Calculated properties

r²SCAN + SOC gives orthorhombic IrMnP (Pnma) an upper limit of the energy product of 200 kJ/m³ and a spin magnetization of 1.00 T.